Calculated properties

compound	space group	functional	result
TaNi₂TeSe	Pnma	r²SCAN+rVV10	mean Bader charge (Ni) -0.38 e; mean Bader charge (Ta) 1.51 e; mean Bader charge (Te) -0.09 e; mean Bader charge (Se) -0.67 e
NbOTe₄Cl₄	P1̄	r²SCAN+rVV10	mean Bader charge (Nb) 2.60 e; mean Bader charge (O) -1.05 e; mean Bader charge (Te) 0.22 e; mean Bader charge (Cl) -0.60 e
La₂MgRu₂	C2/c	DFT (r2SCAN)	mean Bader charge (La) 1.08 e; mean Bader charge (Mg) 1.37 e; mean Bader charge (Ru) -1.76 e
BaAl₄O₇	Pmn2₁	DFT (r2SCAN)	mean Bader charge (Ba) 1.69 e; mean Bader charge (Al) 2.56 e; mean Bader charge (O) -1.70 e